## In16Pt7Dy2 in Cmmm, No. 65
r²SCAN results
avg. Im ε_inter for λ from 800 to 2500 nm: 36

## Sc4SiCBi in Cmcm
r²SCAN results
avg. Im ε_inter for λ from 800 to 2500 nm: 17

## AlY2 in Cmcm, No. 63
r²SCAN results
avg. Im ε_inter for λ from 800 to 2500 nm: 28

## Zn5Rh6Ta in Cmmm, No. 65
r²SCAN results
avg. Im ε_inter for λ from 800 to 2500 nm: 30

## Al4Zn3PdY2 in P-4m2, No. 115
r²SCAN results
avg. Im ε_inter for λ from 800 to 2500 nm: 28

## zinc germanium arsenide in R3m, No. 160
r²SCAN results
avg. Im ε_inter for λ from 800 to 2500 nm: 7.4

## WTa2 in I4/mmm, No. 139
r²SCAN results
avg. Im ε_inter for λ from 800 to 2500 nm: 26

## SmRu2CP in Cmcm
r²SCAN results
avg. Im ε_inter for λ from 800 to 2500 nm: 30